DFT results

DFT-r2SCAN predicts that Ta2PdS5 (space group C2/m) has a reflection dip wavelength λ_dip of 580 nm and a reflectivity at the dip wavelength of 29 %.

DFT-r2SCAN gives PrPdIn (space group P-62m) a reflection dip wavelength λ_dip of 440 nm and a reflectivity at the dip wavelength of 45 %.

r2SCAN+rVV10 gives Ag2SnAsTe4 (space group P2/m) a reflection dip wavelength λ_dip of 500 nm and a reflectivity at the dip wavelength of 62 %.

DFT-r2SCAN predicts that MgCuGa (space group P-62m) has a reflection dip wavelength λ_dip of 640 nm and a reflectivity at the dip wavelength of 62 %.

DFT-r2SCAN predicts that Y4AsS3 (space group I4/mmm) has a reflection dip wavelength λ_dip of 500 nm and a reflectivity at the dip wavelength of 6 %.

DFT-r2SCAN predicts that CaGa4Al2 (space group Cmcm) has a reflection dip wavelength λ_dip of 440 nm and a reflectivity at the dip wavelength of 62 %.

DFT-r2SCAN gives HfTi2Nb (space group P4/mmm) a reflection dip wavelength λ_dip of 520 nm and a reflectivity at the dip wavelength of 47 %.

DFT-r2SCAN predicts that ScNi2Al3 (space group P6/mmm) has a reflection dip wavelength λ_dip of 420 nm and a reflectivity at the dip wavelength of 38 %.

DFT-r2SCAN predicts that full-Heusler Ru2MnSn has a reflection dip wavelength λ_dip of 400 nm and a reflectivity at the dip wavelength of 48 %.

DFT-r2SCAN predicts that EuHg (space group Pm-3m) has a reflection dip wavelength λ_dip of 560 nm and a reflectivity at the dip wavelength of 52 %.

DFT-r2SCAN gives Y5S6 (space group C2/m) a reflection dip wavelength λ_dip of 510 nm and a reflectivity at the dip wavelength of 4 %.

DFT-r2SCAN predicts that Sc3ZnGa3Ge2 (space group P-62m) has a reflection dip wavelength λ_dip of 560 nm and a reflectivity at the dip wavelength of 53 %.

DFT-r2SCAN gives SrIrIn (space group C2/m) a reflection dip wavelength λ_dip of 740 nm and a reflectivity at the dip wavelength of 44 %.

DFT-r2SCAN gives Ni3Rh2Ga8 (space group Cmmm) a reflection dip wavelength λ_dip of 470 nm and a reflectivity at the dip wavelength of 43 %.

DFT-r2SCAN gives Sr5InAl5 (space group P-6m2) a reflection dip wavelength λ_dip of 390 nm and a reflectivity at the dip wavelength of 47 %.

DFT-r2SCAN predicts that HgCd2 (space group I4/mmm) has a reflection dip wavelength λ_dip of 600 nm and a reflectivity at the dip wavelength of 75 %.